First-principles data

| Crystal | Space group | Method | Mean-field ordering temperature excluding 4f moments [K] | Weiss temperature neglecting the 4f magnetic moments [K] | Bandwidth of spin-wave excitations [meV] |
|---|---|---|---|---|---|
| ErCr4Al8 | I4/mmm | DFT-r2SCAN | 2790 | -1560 | 602 |